At the r2SCAN level, cubic CaMgIn2 [Fm-3m] shows an energy above hull of 70 meV/atom, a cohesive energy of 2.52 eV/atom, a states at Fermi level of 0.28 per eV per atom, an unenhanced Sommerfeld coefficient of 2.64 mJ/(mol K²) and a density of 4.85 g/cm³. At the r2SCAN level, tetragonal LaMg6Sn2 [P4/mmm] shows an energy above hull of 48 meV/atom, a cohesive energy of 2.59 eV/atom, a states at Fermi level of 0.35 per eV per atom, an unenhanced Sommerfeld coefficient of 7.38 mJ/(mol K²), a density of 3.87 g/cm³ and a formation energy with spin-orbit coupling of -0.291 eV/atom. According to r2SCAN, trigonal Y3NiRh2 [P-3m1] has an energy above hull of 25 meV/atom, a cohesive energy of 5.33 eV/atom, a states at Fermi level of 0.51 per eV per atom, an unenhanced Sommerfeld coefficient of 7.20 mJ/(mol K²) and a density of 7.45 g/cm³. At the r2SCAN+rVV10 level, tetragonal BaPdAgSb2 [I-4m2] shows an energy above hull of 64 meV/atom, a cohesive energy of 3.79 eV/atom, a states at Fermi level of 0.28 per eV per atom, an unenhanced Sommerfeld coefficient of 3.25 mJ/(mol K²), a density of 7.72 g/cm³ and a formation energy with spin-orbit coupling of -0.696 eV/atom. According to r2SCAN, tetragonal Sc2NiAu [P4/mmm] has an energy above hull of 16 meV/atom, a cohesive energy of 4.68 eV/atom, a states at Fermi level of 0.68 per eV per atom, an unenhanced Sommerfeld coefficient of 6.40 mJ/(mol K²), a density of 8.20 g/cm³ and a formation energy with spin-orbit coupling of -0.668 eV/atom. At the r2SCAN level, tetragonal ZrRh2Ir [P4/mmm] shows an energy above hull of 2 meV/atom, a cohesive energy of 6.69 eV/atom, a states at Fermi level of 0.73 per eV per atom, an unenhanced Sommerfeld coefficient of 6.92 mJ/(mol K²), a density of 13.3 g/cm³ and a formation energy with spin-orbit coupling of -0.758 eV/atom. According to r2SCAN+rVV10, tetragonal SrRhGe [P4/nmm] has an energy above hull of 0.0 meV/atom, a cohesive energy of 4.69 eV/atom, a states at Fermi level of 0.46 per eV per atom, an unenhanced Sommerfeld coefficient of 3.27 mJ/(mol K²) and a density of 5.93 g/cm³. At the r2SCAN+rVV10 level, monoclinic Ba4IrPt [C2/c] shows an energy above hull of 84 meV/atom, a cohesive energy of 4.14 eV/atom, a states at Fermi level of 0.65 per eV per atom, an unenhanced Sommerfeld coefficient of 9.18 mJ/(mol K²), a density of 6.16 g/cm³ and a formation energy with spin-orbit coupling of -0.320 eV/atom. According to r2SCAN, monoclinic TaNbSi4 [C2/m] has an energy above hull of 100 meV/atom, a cohesive energy of 5.91 eV/atom, a states at Fermi level of 0.27 per eV per atom, an unenhanced Sommerfeld coefficient of 3.90 mJ/(mol K²), a density of 7.33 g/cm³ and a formation energy with spin-orbit coupling of -0.398 eV/atom. At the r2SCAN level, Ca2Ni4GeSi3 [P-4m2] shows an energy above hull of 39 meV/atom, a cohesive energy of 4.66 eV/atom, a states at Fermi level of 0.48 per eV per atom, an unenhanced Sommerfeld coefficient of 11.3 mJ/(mol K²) and a density of 5.15 g/cm³. According to r2SCAN, tetragonal SrCu2Zn4 [I4/mmm] has an energy above hull of 104 meV/atom, a cohesive energy of 2.32 eV/atom, a states at Fermi level of 0.30 per eV per atom, an unenhanced Sommerfeld coefficient of 4.90 mJ/(mol K²) and a density of 6.99 g/cm³. According to r2SCAN, triclinic Ag6ZnGa [P-1] has an energy above hull of 83 meV/atom, a cohesive energy of 2.63 eV/atom, a states at Fermi level of 0.37 per eV per atom, an unenhanced Sommerfeld coefficient of 6.88 mJ/(mol K²) and a density of 9.21 g/cm³. According to r2SCAN, hexagonal Ti10Ga3As3 [P-62m] has an energy above hull of 2 meV/atom, a cohesive energy of 4.76 eV/atom, a states at Fermi level of 0.55 per eV per atom, an unenhanced Sommerfeld coefficient of 20.6 mJ/(mol K²) and a density of 5.92 g/cm³. According to r2SCAN+rVV10, tetragonal Ba2SrSb2 [P4/mbm] has an energy above hull of 98 meV/atom, a cohesive energy of 3.58 eV/atom, a states at Fermi level of 0.08 per eV per atom, an unenhanced Sommerfeld coefficient of 0.90 mJ/(mol K²), a density of 5.05 g/cm³ and a formation energy with spin-orbit coupling of -1.192 eV/atom. According to r2SCAN, rhombohedral BaLa2Pt9 [R-3m] has an energy above hull of 25 meV/atom, a cohesive energy of 6.00 eV/atom, a states at Fermi level of 0.69 per eV per atom, an unenhanced Sommerfeld coefficient of 19.4 mJ/(mol K²), a density of 15.28 g/cm³ and a formation energy with spin-orbit coupling of -0.879 eV/atom. At the r2SCAN+U level, Ca2MnAlO6 [P21/c] shows an energy above hull of 60 meV/atom, a states at Fermi level of 0.30 per eV per atom, an unenhanced Sommerfeld coefficient of 7.0 mJ/(mol K²) and a density of 4.16 g/cm³.